Simulation summary

La$_4$STe$_3$ [Cmmm, no. 65]; r²SCAN+rVV10; density of states at the Fermi level with spin-orbit coupling: 0.42 per eV per atom
AlCu$_2$GaIr$_2$Ti$_2$ [P$\bar{4}$m2, no. 115]; DFT-r2SCAN; density of states at the Fermi level with spin-orbit coupling: 0.83 per eV per atom
FeRhSnTi [F$\bar{4}$3m, no. 216]; DFT-r2SCAN; density of states at the Fermi level with spin-orbit coupling: 0.34 per eV per atom
Ni$_2$Pt [Cmcm, no. 63]; DFT-r2SCAN; density of states at the Fermi level with spin-orbit coupling: 1.14 per eV per atom; SOC-corrected cohesive energy: 4.85 eV per atom
BiPdSb [P4/nmm, no. 129]; r²SCAN+rVV10; density of states at the Fermi level with spin-orbit coupling: 0.29 per eV per atom
AuCuHfIn [F$\bar{4}$3m, no. 216]; DFT-r2SCAN; density of states at the Fermi level with spin-orbit coupling: 0.31 per eV per atom
NiPd$_4$Sn$_3$Sr$_2$ [P$\bar{4}$m2, no. 115]; DFT-r2SCAN; density of states at the Fermi level with spin-orbit coupling: 0.55 per eV per atom
LaPdSn$_3$ [I4mm, no. 107]; DFT-r2SCAN; density of states at the Fermi level with spin-orbit coupling: 0.25 per eV per atom
AgAu$_4$Zn$_4$ [I4/m, no. 87]; DFT-r2SCAN; density of states at the Fermi level with spin-orbit coupling: 0.26 per eV per atom
AgAu$_2$Sc$_2$Zn$_3$ [P$\bar{4}$m2, no. 115]; DFT-r2SCAN; density of states at the Fermi level with spin-orbit coupling: 0.48 per eV per atom
NPtTi$_3$ [I4/mcm, no. 140]; DFT-r2SCAN; density of states at the Fermi level with spin-orbit coupling: 0.49 per eV per atom; SOC-corrected cohesive energy: 6.14 eV per atom
CCo$_2$SiSnY$_2$ [Cm, no. 8]; DFT-r2SCAN; density of states at the Fermi level with spin-orbit coupling: 0.50 per eV per atom
Bi$_3$Pd$_4$PtSr$_2$ [P$\bar{4}$m2, no. 115]; DFT-r2SCAN; density of states at the Fermi level with spin-orbit coupling: 0.58 per eV per atom
MgPd5Au2 [I4/mmm]; DFT-r2SCAN; density of states at the Fermi level with spin-orbit coupling: 0.54 per eV per atom
Au$_2$Ta$_3$ [I4/mmm, no. 139]; DFT-r2SCAN; density of states at the Fermi level with spin-orbit coupling: 0.65 per eV per atom
Ru$_2$Th$_2$Tl [Cmmm, no. 65]; DFT-r2SCAN; density of states at the Fermi level with spin-orbit coupling: 0.73 per eV per atom
HfMg$_2$N$_4$Ta [P2/m, no. 10]; DFT-r2SCAN; density of states at the Fermi level with spin-orbit coupling: 0.20 per eV per atom; SOC-corrected cohesive energy: 5.97 eV per atom
CaIn$_6$Sn$_5$ [Immm, no. 71]; DFT-r2SCAN; density of states at the Fermi level with spin-orbit coupling: 0.46 per eV per atom
MgAu14Zn [P4/mmm]; DFT-r2SCAN; density of states at the Fermi level with spin-orbit coupling: 0.31 per eV per atom
IrNb$_2$Se$_6$ [C2/m, no. 12]; r²SCAN+rVV10; density of states at the Fermi level with spin-orbit coupling: 0.19 per eV per atom
NdPtSn [P$\bar{6}$2m, no. 189]; DFT-r2SCAN; density of states at the Fermi level with spin-orbit coupling: 0.28 per eV per atom
Cu$_2$O$_9$Sr$_3$Ta [P$\bar{3}$m1, no. 164]; DFT-r2SCAN; density of states at the Fermi level with spin-orbit coupling: 0.35 per eV per atom
AuCuSb$_2$Sr$_2$ [P$\bar{6}$m2, no. 187]; r²SCAN+rVV10; density of states at the Fermi level with spin-orbit coupling: 0.012 per eV per atom
CuIrZn$_3$ [C2/m, no. 12]; DFT-r2SCAN; density of states at the Fermi level with spin-orbit coupling: 0.22 per eV per atom; SOC-corrected cohesive energy: 3.10 eV per atom